Simulation summary

orthorhombic CuGeO$_{3}$ [Pmma, orthorhombic]; r2SCAN+rVV10; bulk/shear modulus ratio 1.90; longitudinal wave velocity 4.55 km s⁻¹; v$_{t}$ 2.53 km s⁻¹; Debye-averaged speed of sound 2.82 km s⁻¹; T$_{D}$ 370 K; glass limit of κ$_{lat}$ 1.0 W/m-K
monoclinic AgSCN; r2SCAN; bulk/shear modulus ratio 2.91; longitudinal wave velocity 2.97 km s⁻¹; v$_{t}$ 1.44 km s⁻¹; Debye-averaged speed of sound 1.62 km s⁻¹; T$_{D}$ 184 K; glass limit of κ$_{lat}$ 0.48 W/m-K
Nb5Pd4Si4 [I4/m]; r2SCAN (remark: metallic, and in good metals electrons carry most of the heat); bulk/shear modulus ratio 2.24; longitudinal wave velocity 6.20 km s⁻¹; v$_{t}$ 3.28 km s⁻¹; Debye-averaged speed of sound 3.66 km s⁻¹; T$_{D}$ 438 K; glass limit of κ$_{lat}$ 1.1 W/m-K
rhombohedral Al1 In2 Mo1 O6 [R3, rhombohedral]; r2SCAN+U; bulk/shear modulus ratio 2.29; longitudinal wave velocity 6.86 km s⁻¹; v$_{t}$ 3.60 km s⁻¹; Debye-averaged speed of sound 4.03 km s⁻¹; T$_{D}$ 534 K; glass limit of κ$_{lat}$ 1.6 W/m-K
tetragonal As5 Rh6 Sr2 [I4/mmm, tetragonal]; r2SCAN (remark: metallic, and in good metals electrons carry most of the heat); bulk/shear modulus ratio 2.45; longitudinal wave velocity 4.31 km s⁻¹; v$_{t}$ 2.22 km s⁻¹; Debye-averaged speed of sound 2.48 km s⁻¹; T$_{D}$ 278 K; glass limit of κ$_{lat}$ 0.69 W/m-K
tetragonal P3 Rh4 Ti1 Y2 [P$\bar{4}$m2, tetragonal]; r2SCAN (remark: metallic, and in good metals electrons carry most of the heat); bulk/shear modulus ratio 2.91; longitudinal wave velocity 5.78 km s⁻¹; v$_{t}$ 2.80 km s⁻¹; Debye-averaged speed of sound 3.15 km s⁻¹; T$_{D}$ 370 K; glass limit of κ$_{lat}$ 0.99 W/m-K
tetragonal Rh1 Sb5 Zr10 [I422, tetragonal]; r2SCAN (remark: metallic, and in good metals electrons carry most of the heat); bulk/shear modulus ratio 2.20; longitudinal wave velocity 5.04 km s⁻¹; v$_{t}$ 2.68 km s⁻¹; Debye-averaged speed of sound 3.00 km s⁻¹; T$_{D}$ 320 K; glass limit of κ$_{lat}$ 0.74 W/m-K
monoclinic Pd4 Pt5 Rh2 [C2/m, monoclinic]; r2SCAN (remark: metallic, and in good metals electrons carry most of the heat); bulk/shear modulus ratio 2.81; longitudinal wave velocity 4.51 km s⁻¹; v$_{t}$ 2.22 km s⁻¹; Debye-averaged speed of sound 2.49 km s⁻¹; T$_{D}$ 301 K; glass limit of κ$_{lat}$ 0.82 W/m-K
tetragonal Al1 Pt1 Ru1 Ti1 [I$\bar{4}$m2, tetragonal]; r2SCAN (remark: metallic, and in good metals electrons carry most of the heat); bulk/shear modulus ratio 2.01; longitudinal wave velocity 5.88 km s⁻¹; v$_{t}$ 3.22 km s⁻¹; Debye-averaged speed of sound 3.59 km s⁻¹; T$_{D}$ 439 K; glass limit of κ$_{lat}$ 1.2 W/m-K
tetragonal Al1 C1 Sc1 Y2 [P4/mmm, tetragonal]; r2SCAN (remark: metallic, and in good metals electrons carry most of the heat); bulk/shear modulus ratio 1.21; longitudinal wave velocity 6.85 km s⁻¹; v$_{t}$ 4.30 km s⁻¹; Debye-averaged speed of sound 4.73 km s⁻¹; T$_{D}$ 505 K; glass limit of κ$_{lat}$ 1.1 W/m-K
tetragonal Ba2 Cu1 O6 W1 [I4/mmm, tetragonal]; r2SCAN; bulk/shear modulus ratio 2.00; longitudinal wave velocity 5.31 km s⁻¹; v$_{t}$ 2.91 km s⁻¹; Debye-averaged speed of sound 3.24 km s⁻¹; T$_{D}$ 405 K; glass limit of κ$_{lat}$ 1.1 W/m-K
monoclinic Co1 Si2 Zr2 [C2/m, monoclinic]; r2SCAN (remark: metallic, and in good metals electrons carry most of the heat); bulk/shear modulus ratio 1.51; longitudinal wave velocity 6.99 km s⁻¹; v$_{t}$ 4.15 km s⁻¹; Debye-averaged speed of sound 4.60 km s⁻¹; T$_{D}$ 543 K; glass limit of κ$_{lat}$ 1.3 W/m-K
cubic Co1 Ga3 Sc1 [Pm$\bar{3}$m, cubic]; r2SCAN (remark: metallic, and in good metals electrons carry most of the heat); bulk/shear modulus ratio 1.69; longitudinal wave velocity 5.26 km s⁻¹; v$_{t}$ 3.02 km s⁻¹; Debye-averaged speed of sound 3.36 km s⁻¹; T$_{D}$ 405 K; glass limit of κ$_{lat}$ 1.0 W/m-K
cubic Ta1 Zn7 [Fm$\bar{3}$m, cubic]; r2SCAN (remark: metallic, and in good metals electrons carry most of the heat); bulk/shear modulus ratio 2.82; longitudinal wave velocity 4.29 km s⁻¹; v$_{t}$ 2.11 km s⁻¹; Debye-averaged speed of sound 2.37 km s⁻¹; T$_{D}$ 287 K; glass limit of κ$_{lat}$ 0.79 W/m-K
monoclinic C5 Ni3 Sr4 [C2/m, monoclinic]; r2SCAN (remark: metallic, and in good metals electrons carry most of the heat); bulk/shear modulus ratio 2.51; longitudinal wave velocity 4.97 km s⁻¹; v$_{t}$ 2.54 km s⁻¹; Debye-averaged speed of sound 2.84 km s⁻¹; T$_{D}$ 325 K; glass limit of κ$_{lat}$ 0.82 W/m-K
tetragonal Ni3 Si1 Y1 [P4mm, tetragonal]; r2SCAN (remark: metallic, and in good metals electrons carry most of the heat); bulk/shear modulus ratio 2.35; longitudinal wave velocity 5.83 km s⁻¹; v$_{t}$ 3.04 km s⁻¹; Debye-averaged speed of sound 3.40 km s⁻¹; T$_{D}$ 415 K; glass limit of κ$_{lat}$ 1.1 W/m-K